| formula | space group | method | remark | result |
|---|---|---|---|---|
| BaAuBO3 | C2/m | r2SCAN meta-GGA | - | conventional cell volume 435.1 Å³; number of formula units Z 4; volume per atom 18.13 Å³ |
| orthorhombic SrCaPd2P2 | Pmm2 | r2SCAN+SOC | - | cell volume 125.9 Å³; number of formula units Z 1 |
| orthorhombic Ba4La4Sb3As | Amm2 | PET-OMat-S (machine-learned potential) | - | unit cell volume 905.8 Å³; number of formula units Z 2 |
| tetragonal SrAgSF | P4/nmm | r2SCAN+rVV10 | - | unit cell volume 148.0 Å³; number of formula units Z 2 |
| rhombohedral Ba2LaTaO6 | R-3 | DFT (PBEsol) | - | cell volume (hexagonal axes) 475.7 Å³; number of formula units Z 3 |
| rhombohedral CdZrS3 | R-3c | DFT-LDA | - | unit cell volume (hexagonal axes) 643.2 Å³; number of formula units Z 6 |
| orthorhombic Al6W5Ru | Immm | r2SCAN meta-GGA | - | conventional cell volume 362.1 Å³; number of atoms in the cell 24; volume per atom 15.09 Å³ |
| Mg2Co2Sn | P4/mbm | r2SCAN meta-GGA | doubtful | unit cell volume 169.7 Å³; number of atoms in the cell 10 |
| trigonal Y3Sc2AlN6 | P3m1 | MACE-MPA-0 (machine-learned potential) | - | unit cell volume 151.7 Å³; number of atoms in the cell 12; volume per atom 12.64 Å³ |
| FePt4Ni4 | I4/mmm | DFT (PBEsol) | - | unit-cell volume (18 atoms) 228.4 Å³ |
| Ga3AlN4 | Cm | r2SCAN meta-GGA | - | unit cell volume 178.7 Å³; number of formula units Z 2; volume per atom 11.17 Å³ |
| rhombohedral Ta2MoVC4 | R-3m | DFT (PBEsol) | - | unit cell volume (hexagonal axes) 246.0 Å³; number of formula units Z 3 |
| tetragonal Ir2CoAl4 | P4/mmm | MACE-MPA-0 (machine-learned potential) | - | unit cell volume (7 atoms) 102.0 Å³; volume per atom 14.57 Å³ |
| tetragonal Sr2NiTeO6 | I4/m | r2SCAN+U | - | conventional cell volume (Z = 2) 248.2 Å³ |
| tetragonal TiCd2Sn | P4/mmm | PET-OMAD-S (machine-learned potential) | - | volume of the conventional unit cell 77.86 Å³; number of atoms in the cell 4 |
| Ca2NiWO6 | P21/c | r2SCAN+U | - | cell volume V 229.8 Å³; number of formula units Z 2; volume per atom 11.49 Å³ |
| triclinic potassium tribromide (KBr3) | P-1 | HSE06 hybrid DFT | - | volume of the conventional unit cell (Z = 2) 325.7 Å³; volume per atom 40.72 Å³ |
| rhombohedral HgW2S4 | R3 | r2SCAN+rVV10 | - | cell volume (hexagonal axes, Z = 21) 2911 Å³ |
| Ca3V2O8 | C2/m | r2SCAN meta-GGA | - | volume of the conventional unit cell 336.2 Å³; number of atoms in the cell 26; volume per atom 12.93 Å³ |
| hexagonal K3Ba2Cu2 | P-6m2 | DFT (PBEsol) | - | unit cell volume 335.6 Å³; number of atoms in the cell 7; volume per atom 47.94 Å³ |
| trigonal ordered In0.25Ga0.75Se | P3m1 | PET-MAD-S 1.6+D3(BJ) (machine-learned potential) | - | conventional cell volume (8 atoms) 203.9 Å³; volume per atom 25.49 Å³ |
| MgCd2ZnSe4 | Cm | PBEsol+U | - | unit-cell volume 417.2 Å³; number of formula units Z 2 |
| GeSi3O8 | C2/m | revTPSS | - | unit cell volume 200.1 Å³; number of formula units Z 2; volume per atom 8.338 Å³ |
| tetragonal Ba2BiTaO6 | P4/mmm | DFT (PBEsol) | - | unit cell volume 156.5 Å³; number of formula units Z 1; volume per atom 15.65 Å³ |
| trigonal Sn5Sb2Te6Se2 | P-3m1 | r2SCAN+rVV10 | - | cell volume V (15 atoms) 460.8 Å³ |
| rhombohedral Sn3Te4 | R-3m | r2SCAN+rVV10 | - | volume of the unit cell (hexagonal axes) 667.4 Å³; number of atoms in the cell 21 |
| trigonal zirconium diselenide (ZrSe2) | P-3m1 | DFT-LDA | - | conventional cell volume 70.70 Å³; number of formula units Z 1 |
| hexagonal TiCu7 | P-6m2 | SevenNet-l3i5 (machine-learned potential) | - | conventional cell volume (Z = 1) 99.27 Å³; volume per atom 12.41 Å³ |
| Ni6Si2B | P-62m | DFT (PBE) | - | unit cell volume 93.06 Å³; number of atoms in the cell 9 |
| monoclinic Au8Mg3 | C2/m | PET-OMat-S (machine-learned potential) | - | unit cell volume 391.2 Å³; number of atoms in the cell 22; volume per atom 17.78 Å³ |
| B-tantala | C2/c | SevenNet-0 (machine-learned potential) | - | volume of the conventional unit cell (28 atoms) 348.1 Å³ |
| rhombohedral PbSi4CGe4 | R3m | GFN1-xTB (tight binding) | - | volume of the conventional unit cell (hexagonal axes, Z = 3) 650.3 Å³ |